Calculated properties

At the revTPSS level, Ca4MgTe3S2 in Imm2 (remark: doubtful: it includes the strain energy of another functional's geometry) shows a heat of formation of -1.73 eV per atom.

According to r2SCAN meta-GGA, antiferroelectric Pb₂MgWO₆ has a n(O 2p) per atom summed over filled states of 5.0 and a centre of gravity of the occupied O 2p states with respect to the top of the valence band of -2.73 eV.

At the HSE06 hybrid DFT level, TiSi(001)/Si(111) contact with N dopant atoms on interfacial Si sites (1.95·10¹⁴ at./cm²) (remark: another sort of site lies lower; a lone dopant may differ; an idealized interface; the same calculation in r2SCAN failed its lab check) shows a ΔφBn, doped minus clean interface of -0.15 eV.

According to r2SCAN meta-GGA, Zr₄TiFe₅ in P4/mmm, no. 123 has a net spin moment of 0.41 μB per atom.

At the r2SCAN meta-GGA level, MnCo5Ga2 in P4/mmm shows a largest site-resolved magnetic moment of 3.26 Bohr magnetons, a μ_0M_s of 1.29 T, a magnitude of the spin polarization at the Fermi level of 6 % and an energy change from FM to the most stable non-FM ordering of 102 meV per magnetic atom.

According to r²SCAN+rVV10, LuPS₄ in P2₁/c, no. 14 has a C44 of 17.3 GPa, a C55 of 22.2 GPa, a C66 of 10.0 GPa, a C15 of -9.0 GPa, a C25 of -4.8 GPa and a C35 of -18.0 GPa.

According to r2SCAN meta-GGA, Li₂PdGa in F4̄3m, no. 216 has a ħω_ph at 50% of cumulative ρ(77 K) of 11 meV.

At the PBEsol+DMFT level, Ti2GeO in R3m shows a largest lasting magnetic moment of any d shell in the paramagnetic regime of 0.197 Bohr magnetons, a maximum instantaneous local moment of a d shell of 1.602 Bohr magnetons and a QP mass enhancement of 1.250.

According to MACE-MPA-0 (machine-learned potential), Y₄PdCu₂Zn in R3̄m, no. 166 has a volume of 21.9 Å3/atom.

At the r²SCAN+rVV10 level, glassy CH (atomic ratio C:H = 51:49, 1.626 g/cm3) (remark: a learned potential made the glass) shows a constant-volume specific heat (harmonic approximation, 500 K) of 1.85 J/g·K and a constant-volume specific heat (harmonic approximation, 600 K) of 2.12 J/g·K.

At the r2SCAN meta-GGA level, Sb-121 Mossbauer data on CaIrSb in Pnma, no. 62 shows a Sb isomer shift relative to InSb of 2.04 mm/s, a quadrupolar coupling constant at the Sb nucleus of -5.05 mm/s, a Vzz(Sb) of 11.5 ×10²¹ V/m² and a Sb quadrupolar asymmetry parameter ηQ of 0.00.

At the r2SCAN meta-GGA level, Hf₂Ni₅Ir in Pbam, no. 55 shows a net spin magnetic moment including spin–orbit interaction of 0.27 μB per formula unit.

At the r2SCAN meta-GGA level, Y₁₀FeCd₃ in P6₃/mmc, no. 194 (remark: metallic, and in good metals electrons carry most of the heat) shows a Pugh ratio (K/G) of 1.93, a speed of longitudinal sound waves of 3.97 km/s, a transverse wave speed cT of 2.20 km/s, an average sound velocity of 2.45 km/s, a Debye temperature θD of 240 K and a glass limit of κ_lat of 0.50 W/m-K.

At the r2SCAN meta-GGA level, Mn₃TiS₆ in R3, no. 146 shows a PDOS(EF) of manganese 3d orbitals per eV per atom of Mn of 0.21, a PDOS(EF) of titanium 3d orbitals per eV per atom of Ti of 0.35 and a PDOS(EF) of sulfur 3p orbitals per eV per atom of S of 0.23.

At the r2SCAN meta-GGA level, AlInTe2 in Cm shows a density of states within about 0.4 eV of the Fermi energy of 0.184 states/eV per atom.

According to r²SCAN with HSE06 band edges, Li substituting for Zn in chalcopyrite ZnSnP₂ (defect formation energy minimized over growth conditions) has an energy of defect formation with the Fermi level at the gap centre of 0.44 eV.

According to HSE06, as a correction to r²SCAN+rVV10, the (100) surface of PrCrO3 in Pnma (remark: 4f levels left out) has a surface HSE06 ionisation potential (IP) of 6.44 eV and a depth of the HSE06 conduction band minimum below the vacuum level of 2.03 eV.

According to G0W0 with spin-orbit coupling, wurtzite LiBr has a computed bandgap of 7.88 eV. Measurements on LiBr (Fm-3m) find a band gap of 7.9 eV.

At the r2SCAN meta-GGA level, Sr₂HfS₄ in P2₁/m, no. 11 shows a bandgap (r2SCAN, SOC not included) of 2.84 eV.

According to r²SCAN with HSE06 band edges, S substituting for F in NaY(PO₄)F in C2/m, no. 12 (defect formation energy minimized over growth conditions) (remark: further charges may be stable) has an energy of defect formation with the Fermi level at the gap centre of 2.59 eV.

According to r²SCAN+rVV10, K₃LaBi₂Te₆ in C2/m, no. 12 has a convex hull distance ΔE_hull of 7 meV atom⁻¹, a cohesive energy of 3.32 eV per atom, a mass density of 5.37 g/cm³ and a formation energy per atom including spin-orbit coupling of -1.014 eV per atom.

At the r2SCAN meta-GGA level, Hf₄GaAsN₂ in P6̄m2, no. 187 shows an average QTAIM charge of Hf of 1.67 e, an average QTAIM charge of Ga of -1.17 e, an average QTAIM charge of As of -1.51 e and an average QTAIM charge of N of -2.01 e.

According to r2SCAN meta-GGA, a configurationally random alloy of Ti₀.₀₆₂Al₀.₉₃₈N in P6₃mc, no. 186 has a heat of formation of -1.59 eV per atom.

According to HSE06 hybrid DFT, the Cu–C complex (Cuᵢ–C(O)) in baddeleyite-type HfO₂ (remark: the host may rearrange around C_O–Cu_i(-3); a level of C_O–Cu_i may be missing) has a pairing energy for (C(O)–Cuᵢ) (q = -3) from C(O) (q = -2) + Cuᵢ (q = -1) (energy released on pairing) of 0.58 eV.